formula & symmetry & system & method & result & observed \\
\hline
Ag1 Ca1 Ga1 Pd1 & R3m & lattice fixed to that of CaPdCuGa & DFT (LDA) & calculated electronic band gap 0.00 eV & - \\
ordered ZnS$_{0.75}$Te$_{0.25}$ & Amm2 & - & DFT-PBEsol & V/N 21.3 Å³/atom & - \\
Mn5Si3-type Zr5Si3 & P63/mcm & - & DFT (LDA) & compressional wave velocity v$_p$ 6.56 km s⁻¹; transverse sound velocity v$_t$ 3.84 km s⁻¹; Debye temperature (Θ$_D$) 479 K & Debye temperature = 434 K (calorimetric, low-temperature specific heat) \\
Na2 P2 S6 & P2$_1$/m & - & r2SCAN shifted to the HSE06 gap & direct-transition absorption onset at α = 1 × 10⁴ cm⁻¹ 3.25 eV; calculated onset energy in excess of the band gap E$_g$ 0.11 eV; direct-transition absorption onset at α = 10 × 10⁴ cm⁻¹ 4.05 eV; α$_{direct}$ at λ = 589 nm 0.00 per μm; limiting efficiency of a 0.5-micrometre-thick solar cell based on the direct absorption spectrum 2.4 % & - \\